At the r2SCAN meta-GGA level, Cu3VSe2S2 (Cmm2) (at 600 K) shows an ω at 50% κ_ph accumulation (100 nm grains) of 49 1/cm and an ω at 90% κ_ph accumulation (100 nm grains) of 78 1/cm.

According to r²SCAN+rVV10, monoclinic GaCuTeSe (Cc) (evaluated at temperature T = 300 K) has an ω at 50% κ_ph accumulation (100 nm grains) of 49 1/cm and an ω at 90% κ_ph accumulation (100 nm grains) of 102 1/cm.

At the r2SCAN meta-GGA level, Ca2NbWN5 (Cmc21) (at 300 K) shows an ω at 50% κ_ph accumulation (100 nm grains) of 88 1/cm and an ω at 90% κ_ph accumulation (100 nm grains) of 231 1/cm.

At the r2SCAN meta-GGA level, monoclinic TiGe₂O₆ (C2/c) (evaluated at temperature T = 300 K) shows an ω at 50% κ_ph accumulation (100 nm grains) of 95 1/cm and an ω at 90% κ_ph accumulation (100 nm grains) of 303 1/cm.